We ran hybrid DFT (HSE06) on tetragonal ZrW4O12 in I4/mmm, No. 139 and found that its computed electronic band gap is 0.0 eV.
We ran hybrid DFT (HSE06) on tetragonal Ce2PaO4Se in P4/mmm, No. 123 and found that its computed electronic band gap is 0.8 eV.